Simulation summary

When hexagonal LaPd2Sn [P6_3/mmc] is calculated with r2SCAN, the cell volume V is 177.9 Å³ and the number of formula units Z is 2.
When MnAu5 [Amm2] is calculated with r2SCAN, the cell volume V (12 atoms) is 207.1 Å³.
We ran r2SCAN on monoclinic ZrMo3N4 [P2/m] and found that its cell volume V (8 atoms) is 84.28 Å³.
When tetragonal SrCdAgSn2 [I-4m2] is calculated with PBEsol+D3(BJ), the cell volume (10 atoms) is 247.0 Å³ and the volume per atom is 24.70 Å³.
We ran HSE06 on orthorhombic Ag2GeS3 [Cmc2_1] and found that its unit cell volume is 544.9 Å³, its number of formula units Z is 4 and its volume per atom is 22.70 Å³.
When tetragonal CeAgO [P4/nmm] is calculated with MACE-MPA-0 (machine-learned potential), the cell volume V is 122.1 Å³, the number of atoms in the cell is 6 and the volume per atom is 20.35 Å³.
When BaNi2Bi2 [I4/mmm] is calculated with r2SCAN, the cell volume V (Z = 2) is 248.6 Å³.
We ran MACE-MPA-0 (machine-learned potential) on monoclinic Zr2Ta2C3 [C2/m] and found that its volume of the unit cell (14 atoms) is 188.4 Å³.
We ran PBEsol on half-Heusler TiPdSn [F-43m] and found that its unit cell volume is 230.4 Å³, its number of formula units Z is 4 and its volume per atom is 19.20 Å³.
When cubic Ta2CrCo [Fm-3m] is calculated with MACE-MPA-0 (machine-learned potential), the cell volume is 232.9 Å³, the number of atoms in the cell is 16 and the volume per atom is 14.56 Å³.
We ran r2SCAN+rVV10 on monoclinic Zr4GeTe5 [C2/m] and found that its cell volume V is 547.6 Å³ and its number of atoms in the cell is 20.
We ran MACE-MPA-0 (machine-learned potential) on Rb2MoF6 [P-3m1] and found that its unit cell volume (Z = 1) is 169.9 Å³.